Simulation summary

DFT (r2SCAN) gives BiAl(PO4)2 in C2/m a m*h,b of 1.2 m_e, a hole mass 18° off [10−1] of 2.2 m_e and a hole effective mass at 22° from the normal to the ab plane of 11 m_e.